Simulation summary

We ran r2SCAN+rVV10 on LaSe2Br2 (space group P-1) and found that its electron density of states mass is 3.5 m_e, its effective density of conduction states at 300 K is 1.7e+20 per cm³, its distance to the next conduction band is 1.67 eV, its hole mass is 0.68 m_e, its hole density of states mass is 5.7 m_e and its effective density of valence states at 300 K is 3.4e+20 per cm³.
When Ca6Sb2AsP (space group P21/c) is calculated with HSE06 hybrid DFT, the calculated least direct gap is 1.69 eV, the calculated band gap with spin-orbit coupling is 1.61 eV and the calculated least direct gap with spin-orbit coupling is 1.61 eV.
We ran the study of adsorption in HSE06 (starting from r2SCAN+rVV10's structures) on the (010) facet of ZnAlSbTe (space group Pmn21) (slab: large) and found that its adsorption energy of H by HSE06 is 1.51 eV.
When Y3Mg3CuGe2 (space group P-62m) is calculated with r2SCAN meta-GGA, the field gradient Vzz (Cu) is 1.02 ×10²¹ V/m², the field gradient's asymmetry (Cu) is 0.00, the quadrupole coupling size (Cu) is 5.44 MHz, the highest NQR line (Cu) is 2.72 MHz, the field gradient Vzz (Ge) is -5.10 ×10²¹ V/m² and the field gradient's asymmetry (Ge) is 0.00.
We ran BLYP+D3 on La3H2FCl6 (space group Cm) and found that its energy of mixing from LaHCl2 and LaFCl2 in the R3m structure is 1.547 meV/atom.
We ran r2SCAN meta-GGA on AgGaOS (space group P21/c) and found that its electrons per atom (filled shells, Ag 4d) is 9.8, its band centre from the valence band top (filled shells, Ag 4d) is -3.43 eV, its electrons per atom (filled shells, Ga 4s) is 0.7, its band centre from the valence band top (filled shells, Ga 4s) is -7.33 eV, its electrons per atom (filled shells, Ga 4p) is 0.8 and its band centre from the valence band top (filled shells, Ga 4p) is -4.41 eV.
We ran r2SCAN meta-GGA on Ba2Pd2Al (space group C2/c) and found that its reflectance (450 nm) is 46 %, its reflectance (550 nm) is 52 %, its reflectance (633 nm) is 57 % and its reflectance (650 nm) is 57 %.
We ran r2SCAN+rVV10 on C8H8ClNO6 (space group P-1) and found that its distance to the next valence band is 0.09 eV.
We ran r2SCAN+rVV10 on BiHgTeI (space group P3m1) and found that its band centre from the valence band top (filled shells, Te 5s) is -10.65 eV, its electrons per atom (filled shells, Te 5p) is 4.3, its band centre from the valence band top (filled shells, Te 5p) is -2.25 eV, its electrons per atom (filled shells, I 5p) is 5.3 and its band centre from the valence band top (filled shells, I 5p) is -2.25 eV.
When the (110) facet of CoNi3Al3 (space group Imm2) (10.5 Å thick layer) is calculated with r2SCAN meta-GGA, the work function is 4.62 eV.
We ran r2SCAN meta-GGA on HoVO4 (space group I41/amd) and found that its rms displacement along one axis at 298 K (Ho) is 0.067 Å, its rms displacement along one axis at 298 K (V) is 0.065 Å and its rms displacement along one axis at 298 K (O) is 0.094 Å.
When BaCa2Ga2Al2 (space group R-3m) is calculated with r2SCAN meta-GGA, the field gradient Vzz (Al) is 1.14 ×10²¹ V/m², the field gradient's asymmetry (Al) is 0.00, the quadrupole coupling size (Al) is 4.04 MHz and the highest NQR line (Al) is 1.21 MHz.